* hexagonal SrSiTeO$_6$ in P$\bar{6}$c2: MACE-MPA-0 (machine-learned potential) lowest optical phonon frequency at Γ (imaginary shown as negative) 55.13 1/cm
* rhombohedral Ba$_2$CaZn$_3$O$_3$S$_3$ in R3, -4.5% (0001) biaxial strain, out-of-plane dimension fixed: GGA-PBEsol lowest optical phonon frequency at Γ (imaginary shown as negative) 64.17 1/cm, mean high-frequency relative permittivity 5.270, direction-averaged n(0) 2.296, Δn (n$_e$ − n$_o$) -0.207
* orthorhombic Cu$_5$Ag$_3$ in Amm2: GGA-PBEsol lowest optical phonon frequency at Γ (imaginary shown as negative) 58.22 1/cm
* rhombohedral Nb$_2$W$_5$ in R$\bar{3}$m: HSE06 lowest optical phonon frequency at Γ (imaginary shown as negative) 145.0 1/cm
* monoclinic Ba$_3$Sr$_3$P$_3$ICl$_2$ in Cm, ε$_{biax}$ = -1.2% in the (001) plane: GGA-PBEsol lowest optical phonon frequency at Γ (imaginary shown as negative) 58.99 1/cm
* tetragonal Cs$_5$AuCl$_4$ in I4/mmm, at the lattice parameters of Cs$_5$AuBr$_4$: r²SCAN lowest optical phonon frequency at Γ (imaginary shown as negative) 16.07 1/cm, mean high-frequency relative permittivity 2.428, direction-averaged n(0) 1.558, Δn (n$_e$ − n$_o$) -0.026
* tetragonal YAu$_2$Ge$_2$ in I4/mmm, P = 9 GPa: r²SCAN lowest optical phonon frequency at Γ (imaginary shown as negative) 38.79 1/cm
* orthorhombic scandium arsenate (ScAsO$_4$) in Cmmm: MACE-MPA-0 (machine-learned potential) lowest optical phonon frequency at Γ (imaginary shown as negative) 126.9 1/cm
* orthorhombic NbTi$_3$C$_2$Si$_2$ in Pmm2: GGA-PBEsol lowest optical phonon frequency at Γ (imaginary shown as negative) 55.16 1/cm
* tetragonal CaMgZn$_2$Al in I$\bar{4}$m2, ε$_{biax}$ = +1.5% in the (001) plane: PET-OMat-S (machine-learned potential) lowest optical phonon frequency at Γ (imaginary shown as negative) 100.5 1/cm
* orthorhombic molybdenum diphosphide (MoP$_2$) in Cmc2$_1$, ε$_{biax}$ = +2% in the (100) plane: r²SCAN lowest optical phonon frequency at Γ (imaginary shown as negative) 206.9 1/cm
* FePt2Hg in P4/mmm: PET-OMat-S (machine-learned potential) lowest optical phonon frequency at Γ (imaginary shown as negative) 53.73 1/cm